Computed values

NbTaN2 [C2/m] by GGA-PBE => unit cell volume 173.9 Å³, number of formula units Z 4
Ti4Ru3Al [Pmmm] by PET-OMat-S (machine-learned potential) => unit cell volume (8 atoms) 119.5 Å³